Computed values

DFT-PBEsol gives the (11-20) facet of BaNiO3 (barium nickel trioxide) (P63mc) (11.2 Å film) a surface energy per unit area of 0.9 J/m2.

r2SCAN+rVV10 gives Bi2RaO4 (C2/m) a CBM effective mass of 0.51 mₑ.

r2SCAN+U predicts that MnCaSi2O6 (C2/c) (at 600 K) has a lattice thermal conductivity along the a axis within a single 100 nm grain of 2.2 W m-1 K-1, a lattice thermal conductivity κ_L of an individual 100 nm crystallite along the b axis of 2.0 W m-1 K-1 and a lattice thermal conductivity along the c axis within a single 100 nm grain of 4.3 W m-1 K-1.

DFT (r2SCAN) gives Be7Zn2S8 (P-4m2) a mean atomic volume of 16 Å³/atom.

r2SCAN, quasi-harmonic to first order predicts that Cu2NiSnO4 (P2/m) has an α_V/3 at 300 K (r2SCAN) of 5.7 ppm/K, a linear thermal expansivity α averaged from 300 K to 1000 K using the r2SCAN meta-GGA of 7.1 ppm/K, a mode-averaged Grüneisen parameter at 300 K calculated with the r²SCAN functional of 0.86 and a r2SCAN thermal pressure coefficient at 300 K of 2.31 MPa/K.

PET-OMat-S (machine-learned potential) gives Mo2Co2Nb3 (R-3m) a lowest zone-center optical phonon frequency (negative if imaginary) of 122.2 cm⁻¹.

DFT (r2SCAN) predicts that the 99Ru Mössbauer effect in RuMgSi (P4/nmm) has a Ru Mössbauer isomer shift with respect to ruthenium metal of -0.33 mm/s, an e²qQ for Ru of 0.67 mm/s, a main component V_zz of the EFG tensor at Ru of 8.71 ×10²¹ V/m² and an EFG asymmetry parameter η at the Ru site of 0.00.

WC gives TiPd2Ag4 (C2/m) (at 20 GPa) a mean density of states in a window of roughly ±0.2 eV centred on E_F of 0.447 states/eV per atom.

DFT (r2SCAN) predicts that Al4Pt4Ba3(001) (Cmcm) (Pt-terminated, with 2 Ba beneath) has a work function Φ of 2.3 eV.

r2SCAN+U predicts that MoCa2F8 (C2/m) has a shear modulus G of 20.5 GPa, a Young modulus of 52.2 GPa, a Poisson's ratio ν of 0.27, a density of 3.39 g cm⁻³, a bulk modulus of 29.4 GPa and a universal anisotropy of 3.2.

r2SCAN+rVV10 with HSE06 band edges gives C2/c SrGeO3(11-1) on C2/m ZnV2O6(001) a valence band offset ΔE_v (positive if lower in ZnV2O6) of -1.15 eV and a conduction band offset ΔE_c (positive if lower in ZnV2O6) of 0.536 eV.

r2SCAN shifted to the HSE06 gap gives PuCa3N4 (P2/c) a calculated onset energy in excess of the band gap E_g of 0.02 eV, a direct absorption edge (α = 10 μm⁻¹) of 1.85 eV, an absorption coefficient at 589 nm from direct transitions of 18 per μm and a η_max of an ideal 0.5 μm thick solar cell (direct transitions only) of 26.8 %.